Computed values

Formula	Symmetry	Functional	Remark	Result
Hg$_{10}$Pt$_{3}$Cs$_{4}$	I4/mmm	r²SCAN	-	unit cell volume (34 atoms) 1169 Å³
SrSiF$_{6}$ (strontium fluorosilicate)	R$\bar{3}$	PET-MAD-S 1.6 (machine-learned potential)	-	unit cell volume (hexagonal axes) 329.3 Å³; number of formula units Z 3
ordered Ge$_{0.5}$Sn$_{0.5}$O$_{2}$	Pmmm	rigid-ion Morse (force field)	-	unit cell volume (12 atoms) 128.3 Å³; volume per atom 10.69 Å³
InSbTe$_{3}$	Cm	r²SCAN+D3(BJ)-ATM	-	unit cell volume (10 atoms) 325.0 Å³
CaF2-type uranium dinitride	-	r²SCAN	-	unit cell volume 145.8 Å³; number of formula units Z 4; volume per atom 12.15 Å³
Pt$_{2}$CaSrO$_{6}$	C2/m	HSE06	-	unit cell volume 473.6 Å³; number of atoms in the cell 40
AlHfTi$_{6}$	P$\bar{6}$m2	MACE-MPA-0 (machine-learned potential)	-	unit cell volume (8 atoms) 140.1 Å³
MgAu2S4	I41/a	PBEsol0	-	unit cell volume (Z = 4) 522.6 Å³; volume per atom 18.66 Å³
W3S4Se2	Cm	MACE-MPA-0+D3(BJ) (machine-learned potential)	-	unit cell volume 338.6 Å³; number of formula units Z 2; volume per atom 18.81 Å³
ZnSrPF	P4/nmm	GGA-PBEsol	-	unit cell volume 141.7 Å³; number of atoms in the cell 8
Al$_{14}$Zn$_{3}$Ta$_{2}$Ge	R$\bar{3}$m	GGA-PBEsol	-	unit cell volume (hexagonal axes) 1906 Å³; number of formula units Z 6
CaLi9Co2	P6/mmm	GGA-PBEsol	-	unit cell volume 206.3 Å³; number of atoms in the cell 12
Sc3Pt2Al	Immm	vdW-DF3-opt1	-	unit cell volume (Z = 2) 222.2 Å³; volume per atom 18.51 Å³
Sn3C2Ge	I-4m2	GGA-PBE	-	unit cell volume (12 atoms) 244.0 Å³
SnZnLa	Ima2	AM05	-	unit cell volume (12 atoms) 300.2 Å³
Co4MnFe3	Im-3m	HSE06	-	unit cell volume (16 atoms) 189.4 Å³; volume per atom 11.84 Å³
Cs3As	P63cm	AM05	-	unit cell volume (24 atoms) 1151 Å³
GaBP2	R3m	PET-OMAD-S (machine-learned potential)	-	unit cell volume (hexagonal axes, 12 atoms) 186.6 Å³
rhombohedral sulphur	R$\bar{3}$	HSE06+D3	-	unit cell volume (hexagonal axes) 468.5 Å³; number of atoms in the cell 18
GaBAsSb	Pmm2	MACE-MPA-0 (machine-learned potential)	doubtful: it relaxed to a cell whose proportions differ from the given one's by over 8%	unit cell volume (Z = 1) 81.83 Å³
V$_{9}$S$_{16}$	C2/m	r²SCAN	-	unit cell volume (50 atoms) 1116 Å³
BCT-zinc(II) oxide	-	GGA-PBE	-	unit cell volume 104.4 Å³; number of formula units Z 4; volume per atom 13.06 Å³
Au$_{2}$ZrSr	P4/mmm	PET-OMat-S (machine-learned potential)	-	unit cell volume (4 atoms) 95.78 Å³; volume per atom 23.94 Å³
hexagonal close-packed strontium	-	GGA-PBEsol	-	unit cell volume 104.9 Å³; number of atoms in the cell 2; volume per atom 52.43 Å³
delafossite CuCoO2	R-3m	GGA-PBEsol	-	unit cell volume (hexagonal axes) 115.9 Å³; number of atoms in the cell 12
Rb$_{2}$MnF$_{4}$ (rubidium tetrafluoromanganate(II))	I4/mmm	r²SCAN	not the ground state	unit cell volume (14 atoms) 247.4 Å³; volume per atom 17.67 Å³
GeSi15	Amm2	PET-OMAD-S (machine-learned potential)	-	unit cell volume 645.9 Å³; number of formula units Z 2; volume per atom 20.18 Å³
NaTe$_{2}$O$_{6}$	Fd$\bar{3}$m	SevenNet-0 (machine-learned potential)	-	unit cell volume (72 atoms) 1134 Å³; volume per atom 15.76 Å³
ordered YTe$_{0.5}$S$_{0.5}$	R$\bar{3}$m	r²SCAN+rVV10	-	unit cell volume (hexagonal axes) 297.4 Å³; number of atoms in the cell 12
Ag3ScBi2	C2/m	GGA-PBEsol	-	unit cell volume (Z = 2) 262.9 Å³
A15 trichromium silicide	-	optB86b-vdW	-	unit cell volume (8 atoms) 90.18 Å³
CdCl$_{2}$ (cadmium(II) chloride)	P$\bar{4}$m2	r²SCAN+rVV10	-	unit cell volume 82.07 Å³; number of atoms in the cell 3